Crystal, Space group, Case, Method, Result
cubic IrCsRb₂O₆, "Fm3̄m, no. 225", -, MS0, calculated minimum direct energy gap 0.688 eV
Ba3Rh(CN)3, P63/m, "(0001) surface, ending in Ba3Rh(CN)3 over Ba3Rh(CN)3", r2SCAN, azimuthally averaged tensile surface stress 0.6 N/m
trigonal RuAlSrO₆, "P312, no. 149", temperature: 300 K, r2SCAN, ω at 50% κph accumulation 57 cm⁻¹; ω at 90% κph accumulation 182 cm⁻¹
Co2Mn3Ti(PO4)6, P1, -, r2SCAN+U shifted to the HSE06 gap, calculated offset of the absorption onset above the band gap 0.20 eV; direct absorption edge (α = 10 μm⁻¹) 2.43 eV; 589 nm absorption coefficient due to k-conserving transitions 0.00 per μm; ideal PCE at 0.5 μm absorber thickness (direct transitions only) 13.2 %